Computed values

| Crystal | Space group | Functional | Remark | Energy of dissociatively adsorbed N2 with adjacent fragments, using the r²SCAN functional [eV] |
|---|---|---|---|---|
| (102)-oriented Co2MoHfSi2 surface | Pmc21, orthorhombic | r2SCAN | on the HfSi side of (102), next to Co, Hf, Mo and Si | -2.22 |